Simulation summary

Crystal  Space group  Functional  Result
LiYAsH  P4/nmm  r2SCAN shifted to the HSE06 gap  real part of the refractive index at 589 nm with the electric field perpendicular to c 4.34; index of refraction for c-polarized light (589 nm) 5.96
Na5BiTe4  Immm  r2SCAN shifted to the HSE06 gap + SOC  refractive index at 589 nm for light polarized along a 3.42; real part of the refractive index for E ∥ b at 589 nm 3.20; index of refraction for c-polarized light (589 nm) 3.47
MnNbO4  Pm  r2SCAN+U shifted to the HSE06 gap  589 nm refractive index along an indicatrix axis inclined at 33° to a 2.15; refractive index (589 nm, 40° from c) 2.29; real part of the refractive index for E ∥ b at 589 nm 2.49
KCd2RhF8  P2/m  r2SCAN shifted to the HSE06 gap  589 nm refractive index along an indicatrix axis inclined at 13° to a 1.58; real part of the refractive index for E ∥ b at 589 nm 1.60; refractive index (589 nm, 12° from c) 1.62
Sm2SiO4Se  Pbcm  r2SCAN shifted to the HSE06 gap  refractive index at 589 nm for light polarized along a 2.27; real part of the refractive index for E ∥ b at 589 nm 2.25; index of refraction for c-polarized light (589 nm) 2.24
Fr2Na3Cl5  Immm  r2SCAN+rVV10 shifted to the HSE06 gap  refractive index at 589 nm for light polarized along a 1.62; real part of the refractive index for E ∥ b at 589 nm 1.61; index of refraction for c-polarized light (589 nm) 1.61
Cu2PtBr5  P1  r2SCAN+rVV10 shifted to the HSE06 gap  589 nm refractive index along an indicatrix axis inclined at 4° to a 0.90; refractive index n at 48° from [010] (λ = 589 nm) 2.71; refractive index (589 nm, 47° from c) 2.81
SrMgH4  Cmc21  r2SCAN shifted to the HSE06 gap  refractive index at 589 nm for light polarized along a 1.96; real part of the refractive index for E ∥ b at 589 nm 1.97; index of refraction for c-polarized light (589 nm) 1.94
RbK2BN2  I4/mmm  r2SCAN shifted to the HSE06 gap  real part of the refractive index at 589 nm with the electric field perpendicular to c 1.78; index of refraction for c-polarized light (589 nm) 1.94
Li2MnRhO6  C2  r2SCAN shifted to the HSE06 gap  real part of the refractive index for E ∥ b at 589 nm 2.49; index of refraction for 589 nm light polarized perpendicular to the bc-plane 3.56; index of refraction for c-polarized light (589 nm) 3.43
CsTbZnS3  Cmcm  r2SCAN+rVV10 shifted to the HSE06 gap  refractive index at 589 nm for light polarized along a 2.29; real part of the refractive index for E ∥ b at 589 nm 2.18; index of refraction for c-polarized light (589 nm) 2.30
AgPtScO4  Imma  r2SCAN shifted to the HSE06 gap  refractive index at 589 nm for light polarized along a 2.61; real part of the refractive index for E ∥ b at 589 nm 2.53; index of refraction for c-polarized light (589 nm) 2.50
YAuO2  P63/mmc  r2SCAN shifted to the HSE06 gap  real part of the refractive index at 589 nm with the electric field perpendicular to c 2.41; index of refraction for c-polarized light (589 nm) 2.23
YBi3Te6  P21/m  r2SCAN+rVV10 shifted to the HSE06 gap  refractive index (589 nm, 55° from c) 5.10; real part of the refractive index for E ∥ b at 589 nm 5.23; 589 nm refractive index along an indicatrix axis inclined at 35° to a 6.28
KSmP2S6  P21  r2SCAN shifted to the HSE06 gap  real part of the refractive index for E ∥ b at 589 nm 2.32; refractive index (589 nm, 42° from c) 2.35; 589 nm refractive index along an indicatrix axis inclined at 45° to a 2.39
Ag3Ga(PO4)2  C2/m  r2SCAN shifted to the HSE06 gap  refractive index (589 nm, 18° from c) 1.89; real part of the refractive index for E ∥ b at 589 nm 1.91; 589 nm refractive index along an indicatrix axis inclined at 12° to a 1.91
Ba2AgInO4  P4/mmm  r2SCAN shifted to the HSE06 gap  real part of the refractive index at 589 nm with the electric field perpendicular to c 2.09; index of refraction for c-polarized light (589 nm) 2.18
BiAl2Te4  P4/nnc  r2SCAN shifted to the HSE06 gap + SOC  real part of the refractive index at 589 nm with the electric field perpendicular to c 3.37; index of refraction for c-polarized light (589 nm) 3.21
Au2InSbSe4  P1  r2SCAN+rVV10 shifted to the HSE06 gap  refractive index n at 24° from [010] (λ = 589 nm) 3.53; refractive index (589 nm, 43° from c) 3.97; refractive index (589 nm, 47° from c) 4.04
Cu2MgTiS4  I-42m  r2SCAN shifted to the HSE06 gap  real part of the refractive index at 589 nm with the electric field perpendicular to c 3.15; index of refraction for c-polarized light (589 nm) 3.67
CsKGeSe3  C2/m  r2SCAN+rVV10 shifted to the HSE06 gap  real part of the refractive index for E ∥ b at 589 nm 2.13; 589 nm refractive index along an indicatrix axis inclined at 11° to a 2.23; refractive index (589 nm, 48° from c) 2.27
Ba2PdBr6  P21/c  r2SCAN+rVV10 shifted to the HSE06 gap  real part of the refractive index for E ∥ b at 589 nm 2.03; 589 nm refractive index along an indicatrix axis inclined at 14° to a 2.12; refractive index (589 nm, 48° from c) 2.32
K3Sm2TbSe6  C2/m  r2SCAN+rVV10 shifted to the HSE06 gap  RI (λ = 589 nm, ⊥ ab plane) 2.32; real part of the refractive index for E ∥ b at 589 nm 2.50; refractive index at 589 nm for light polarized along a 2.50
Sr2HfMoO6  P21/c  r2SCAN+U shifted to the HSE06 gap  589 nm refractive index along an indicatrix axis inclined at 45° to a 1.81; refractive index (589 nm, nearly ⊥ ab plane) 1.93; refractive index n at 45° from [010] (λ = 589 nm) 2.26